SnSiO4 [Cmmm, no. 65] | PET-MAD-S 1.6 (machine-learned potential) | cell volume V: 118.5 Å³ | number of formula units Z: 2
C10H6Cl2AuI4N2 [P-1, no. 2] | r2SCAN+D3(BJ) | conventional cell volume (25 atoms): 445.0 Å³